First-principles data

When TiNb2N3 (11-20) [P-6m2, #187] (film 7.3 angstroms in thickness) is calculated with HSE06 hybrid DFT, the workfunction is 4.03 eV.
When LaMg2AuIn [I4mm] is calculated with r2SCAN meta-GGA, the calculated band gap with SOC is 0.00 eV.
When Ca2Pt2In3Ge [Cm, #8] is calculated with r2SCAN meta-GGA, the B0 is 78 GPa.
When CuGe2P3 [Cm, #8] is calculated with vdW-DF2, the average volume per atom is 21.6 Å3/atom.